compound	space group	functional	density [g/cm³]	energy above competing phases [meV/atom]
tetragonal La$_{2}$CeNiO$_{6}$	P4/mmm, #123	r2SCAN+U	6.71	78